First-principles data

At the MPB, on r2SCAN with the gap of HSE06 level, double perovskite NaLaMgWO<sub>6</sub> in C2/m shows a smallest centre-to-centre separation of a waveguide pair at λ = 450 nm of 719 nm. According to MPB, on r2SCAN with the gap of G0W0 from r2SCAN, hexagonal yttrium indate in P6<sub>3</sub>cm (gap: G0W0, wavelength: 450, height: 90) has a smallest centre-to-centre separation of a waveguide pair at λ = 450 nm of 879 nm.